| Compound | Symmetry | Method | Result |
|---|---|---|---|
| Ba2ZrPbO6 | P4/mmm | PET-OMat-S+D3(BJ) (machine-learned potential) | conventional cell volume (10 atoms) 154.8 Å³ |
| AuCu3-type YTl3 | - | LDA | unit-cell volume (4 atoms) 98.71 Å³; volume per atom 24.68 Å³ |
| CdHgSTe | Pmm2 | PET-MAD-S 1.6 (machine-learned potential) | conventional cell volume 241.5 Å³; number of atoms in the cell 8 |
| cubic perovskite KMgH3 | - | PBE+D3(BJ) | volume of the unit cell (Z = 1) 61.77 Å³ |